DFT results

[HSE06 + SOC] barium tantalum oxynitride in P4/mmm, tetragonal, p-type carriers: maximum S²σ/τ at 300 K for abs(S) ≥ 100 μV/K = 20 ×10¹⁰ W/(m K² s)
[r2SCAN + SOC] BiAsSe3 in P21/m, holes (remark: The undoped crystal's own electrons and holes change the coefficient by 10 μV/K or more up to 10¹⁹ per cm³ at 600 K and up to 10²⁰ at 900 K, and the second set's often at heavier doping and lower temperature too. Those values hang on the gap, and on giving electrons and holes the same relaxation time. r2SCAN usually makes a gap too narrow. HSE06 gives these bands a gap of 0.67 eV): highest power factor normalised by the relaxation time at 300 K = 9.9 ×10¹⁰ W/(m K² s), highest power factor normalised by the relaxation time at 600 K = 24 ×10¹⁰ W/(m K² s), highest power factor normalised by the relaxation time at 900 K = 35 ×10¹⁰ W/(m K² s)
[r2SCAN + SOC] NiGeS3 in C2/m, electrons (remark: The undoped crystal's own electrons and holes change the coefficient by 10 μV/K or more up to 10¹⁸ per cm³ at 900 K, and the second set's often at heavier doping and lower temperature too. Those values hang on the gap, and on giving electrons and holes the same relaxation time. r2SCAN usually makes a gap too narrow): maximum S²σ/τ at 300 K for abs(S) ≥ 100 μV/K = 9.6 ×10¹⁰ W/(m K² s)
[HSE06 + SOC] thorium triselenide in P2_1/m, monoclinic, p-type carriers: highest power factor normalised by the relaxation time at 300 K = 13 ×10¹⁰ W/(m K² s), highest power factor normalised by the relaxation time at 600 K = 19 ×10¹⁰ W/(m K² s), highest power factor normalised by the relaxation time at 900 K = 24 ×10¹⁰ W/(m K² s)
[HSE06 + SOC] tin selenohypodiphosphate in P2_1/c, monoclinic, p-type carriers: highest power factor normalised by the relaxation time at 300 K = 10 ×10¹⁰ W/(m K² s), highest power factor normalised by the relaxation time at 600 K = 22 ×10¹⁰ W/(m K² s), highest power factor normalised by the relaxation time at 900 K = 27 ×10¹⁰ W/(m K² s)
[HSE06 + SOC] ScBiAg2Se4 in P2/m, monoclinic, electrons as charge carriers: highest power factor normalised by the relaxation time at 300 K = 19 ×10¹⁰ W/(m K² s), highest power factor normalised by the relaxation time at 600 K = 49 ×10¹⁰ W/(m K² s), highest power factor normalised by the relaxation time at 900 K = 71 ×10¹⁰ W/(m K² s)
[r2SCAN + SOC] tetragonal CsAuCl3 perovskite in I4/mmm, holes (remark: The undoped crystal's own electrons and holes change the coefficient by 10 μV/K or more up to 10¹⁸ per cm³ at 600 K and up to 10¹⁹ at 900 K, and the second set's often at heavier doping and lower temperature too. Those values, of which some even have their sign reversed, hang on the gap, and on giving electrons and holes the same relaxation time. r2SCAN usually makes a gap too narrow. HSE06 gives these bands a gap of 0.94 eV): highest power factor normalised by the relaxation time at 300 K = 15 ×10¹⁰ W/(m K² s), highest power factor normalised by the relaxation time at 600 K = 39 ×10¹⁰ W/(m K² s), highest power factor normalised by the relaxation time at 900 K = 56 ×10¹⁰ W/(m K² s)
[HSE06 + SOC] BaLiSb in P6_3/mmc, hexagonal, electrons as charge carriers: highest power factor normalised by the relaxation time at 300 K = 12 ×10¹⁰ W/(m K² s), highest power factor normalised by the relaxation time at 600 K = 35 ×10¹⁰ W/(m K² s), highest power factor normalised by the relaxation time at 900 K = 63 ×10¹⁰ W/(m K² s)
[HSE06 + SOC] ordered Hg0.2Cd0.8S in R3m, rhombohedral, electrons as charge carriers: highest power factor normalised by the relaxation time at 300 K = 1.5 ×10¹⁰ W/(m K² s), highest power factor normalised by the relaxation time at 600 K = 4.1 ×10¹⁰ W/(m K² s), highest power factor normalised by the relaxation time at 900 K = 7.0 ×10¹⁰ W/(m K² s)
[r2SCAN + SOC] monoclinic lithium metavanadate in C2/c, monoclinic, p-type carriers (remark: The holes are so heavy that they may hop rather than move in bands, which the calculation assumes): highest power factor normalised by the relaxation time at 300 K = 14 ×10¹⁰ W/(m K² s), highest power factor normalised by the relaxation time at 600 K = 19 ×10¹⁰ W/(m K² s), highest power factor normalised by the relaxation time at 900 K = 19 ×10¹⁰ W/(m K² s)
[r2SCAN + SOC] SrPO3F in P21/c, electrons: highest power factor normalised by the relaxation time at 300 K = 2.9 ×10¹⁰ W/(m K² s), highest power factor normalised by the relaxation time at 600 K = 8.2 ×10¹⁰ W/(m K² s), highest power factor normalised by the relaxation time at 900 K = 15 ×10¹⁰ W/(m K² s)
[r2SCAN + SOC] MgSb4Se7 in C2/m, monoclinic, electrons as charge carriers (remark: The undoped crystal's own electrons and holes change the coefficient by 10 μV/K or more up to 10¹⁸ per cm³ at 600 K and up to 10¹⁹ at 900 K, and the second set's often at heavier doping and lower temperature too. Those values hang on the gap, and on giving electrons and holes the same relaxation time. r2SCAN usually makes a gap too narrow. HSE06 gives these bands a gap of 0.57 eV): maximum S²σ/τ at 300 K for abs(S) ≥ 100 μV/K = 2.5 ×10¹⁰ W/(m K² s), maximum S²σ/τ at 900 K for abs(S) ≥ 100 μV/K = 27 ×10¹⁰ W/(m K² s)
[HSE06 + SOC] VSbO5 in C2/c, holes: highest power factor normalised by the relaxation time at 300 K = 13 ×10¹⁰ W/(m K² s), highest power factor normalised by the relaxation time at 600 K = 16 ×10¹⁰ W/(m K² s), highest power factor normalised by the relaxation time at 900 K = 17 ×10¹⁰ W/(m K² s)
[r2SCAN + SOC] ordered ZnTe0.125Se0.875 in F-43m, cubic, electrons as charge carriers: highest power factor normalised by the relaxation time at 300 K = 1.4 ×10¹⁰ W/(m K² s), highest power factor normalised by the relaxation time at 600 K = 3.8 ×10¹⁰ W/(m K² s), highest power factor normalised by the relaxation time at 900 K = 6.9 ×10¹⁰ W/(m K² s)
[r2SCAN + SOC] YVO8Se2 in Aem2, orthorhombic, p-type carriers: highest power factor normalised by the relaxation time at 300 K = 5.9 ×10¹⁰ W/(m K² s), highest power factor normalised by the relaxation time at 600 K = 11 ×10¹⁰ W/(m K² s), highest power factor normalised by the relaxation time at 900 K = 16 ×10¹⁰ W/(m K² s)
[r2SCAN + SOC] ScY3O6 in Cmc2_1, orthorhombic, electrons as charge carriers: highest power factor normalised by the relaxation time at 300 K = 8.3 ×10¹⁰ W/(m K² s), highest power factor normalised by the relaxation time at 600 K = 13 ×10¹⁰ W/(m K² s), highest power factor normalised by the relaxation time at 900 K = 16 ×10¹⁰ W/(m K² s)